DFT (LDA) predicts that MgCd2Zn3S6 (P3m1, no. 156) has a conventional cell volume (12 atoms) of 250.8 Å³ and a volume per atom of 20.90 Å³.
MACE-MPA-0 (machine-learned potential) gives Mn3Fe9NiPt2 (Cm, no. 8) a conventional cell volume (30 atoms) of 368.6 Å³.
DFT (LDA) gives orthorhombic Sb2Se3 a conventional cell volume (Z = 4) of 512.5 Å³ and a volume per atom of 25.62 Å³.
r2SCAN+rVV10 predicts that CaMg2Bi2 (P-3m1, no. 164) has a conventional cell volume of 148.6 Å³, a number of atoms in the cell of 5 and a volume per atom of 29.72 Å³.
DFT (r2SCAN) predicts that Ni2CuIn (P4/mmm) has a conventional cell volume (4 atoms) of 51.82 Å³.
DFT (PBE) predicts that CaTa2O6 (Pmc2_1, no. 26) has a conventional cell volume of 238.9 Å³ and a number of atoms in the cell of 18.
DFT (LDA) predicts that NpPd2Si2 (I4/mmm, no. 139) has a conventional cell volume of 160.7 Å³ and a number of formula units Z of 2.
r2SCAN+rVV10 predicts that Cd2Br3Cl (R-3m, no. 166) has a conventional cell volume (hexagonal axes) of 1004 Å³, a number of atoms in the cell of 36 and a volume per atom of 27.88 Å³.
vdW-DF gives WMo3S3Te5 (Pm, no. 6) a conventional cell volume of 309.2 Å³, a number of formula units Z of 1 and a volume per atom of 25.77 Å³.
DFT (r2SCAN) gives LiF (P-6m2) a conventional cell volume of 159.2 Å³, a number of formula units Z of 10 and a volume per atom of 7.960 Å³.
DFT (PBE) gives TaNbMo2P4 (Pmm2, no. 25) a conventional cell volume of 122.0 Å³ and a number of formula units Z of 1.
r2SCAN+rVV10 predicts that InSe (I4/mmm, no. 139) has a conventional cell volume (Z = 4) of 197.3 Å³ and a volume per atom of 24.66 Å³.
SOGGA predicts that Hg4Cd3Se2Te5 (R3m) has a conventional cell volume (hexagonal axes) of 1357 Å³ and a number of atoms in the cell of 42.
PBEsol+SOC predicts that TiPd (P4/nmm, no. 129) has a conventional cell volume (4 atoms) of 61.24 Å³ and a volume per atom of 15.31 Å³.
r2SCAN+U+rVV10 gives KLi2TiCl6 (P-1) a conventional cell volume of 248.2 Å³ and a number of formula units Z of 1.
DFT (PBEsol) predicts that Ca3ZnS4 (Pm-3m) has a conventional cell volume of 168.1 Å³ and a number of formula units Z of 1.
DFT (r2SCAN) gives Zr8Pd3Ag (P4/mmm, no. 123) a conventional cell volume of 244.2 Å³, a number of formula units Z of 1 and a volume per atom of 20.35 Å³.
DFT (PBEsol) predicts that WRuIr2O8 (Cmm2) has a conventional cell volume (24 atoms) of 258.7 Å³.
r2SCAN+rVV10 predicts that RbLuHf2O6 (P2_1/m, no. 11) has a conventional cell volume of 262.4 Å³ and a number of atoms in the cell of 20.
MACE-MPA-0 (machine-learned potential) gives AlIn3Ga2As6 (P1, no. 1) a conventional cell volume (Z = 1) of 318.8 Å³ and a volume per atom of 26.57 Å³.
hybrid DFT (HSE06) gives YAgSeS (P3m1) a conventional cell volume of 299.3 Å³, a number of atoms in the cell of 12 and a volume per atom of 24.94 Å³.
rev-vdW-DF2 gives GaPI (P-3m1, no. 164) a conventional cell volume of 155.1 Å³ and a number of formula units Z of 2.
r2SCAN+rVV10 gives SnClF (Pnma) a conventional cell volume (12 atoms) of 273.2 Å³.
DFT (r2SCAN) gives Ti2MoTc2Co (P-3m1, no. 164) a conventional cell volume of 86.16 Å³, a number of atoms in the cell of 6 and a volume per atom of 14.36 Å³.